{"compound": "ZnAuO2", "space_group": "R-3m, no. 166", "method": "r²SCAN", "energy above the convex hull [meV/atom]": 95, "cohesive energy per atom [eV per atom]": 3.45, "N(E_F) [per eV per atom]": 0.65, "band value of the electronic specific heat coefficient [mJ/(mol K²)]": 6.16, "density [g/cc]": 10.07, "formation energy with SOC [eV per atom]": -0.820}
{"compound": "ScFe3Ge2", "space_group": "P6/mmm, no. 191", "method": "r²SCAN", "energy above the convex hull [meV/atom]": 80, "cohesive energy per atom [eV per atom]": 4.57, "N(E_F) [per eV per atom]": 0.21, "band value of the electronic specific heat coefficient [mJ/(mol K²)]": 2.94, "density [g/cc]": 6.81}